Calculated properties

DFT-r2SCAN gives CdY2SiO6 (R-3) a conventional cell volume (hexagonal axes, 30 atoms) of 348.7 Å³. DFT-r2SCAN predicts that arsenopyrite-type FeSbS has a unit cell volume (12 atoms) of 197.4 Å³. DFT-PBEsol predicts that Hg5SSe4 (I-4m2) has a unit cell volume (20 atoms) of 565.9 Å³ and a volume per atom of 28.29 Å³. CHGNet 0.3.0 (machine-learned potential) predicts that bcc Fe (Im-3m) has a cell volume of 23.08 Å³ and a number of atoms in the cell of 2. DFT-r2SCAN predicts that RuPd₂Pt₈ (C2/m, #12) has a volume of the conventional unit cell of 333.3 Å³ and a number of atoms in the cell of 22. PET-MAD-S 1.6 (machine-learned potential) gives Na₈Tl₂Cl₇FBr₂ (Pm, #6) a unit cell volume of 475.0 Å³, a number of formula units Z of 1 and a volume per atom of 23.75 Å³. rVV10 gives Hf₃PtAl₃Si₂ (P6̄2m, #189) a unit-cell volume of 153.2 Å³ and a number of formula units Z of 1. MACE-MPA-0 (machine-learned potential) predicts that high-temperature tetragonal NbPO₅ has a volume of the conventional unit cell of 179.4 Å³ and a number of formula units Z of 2.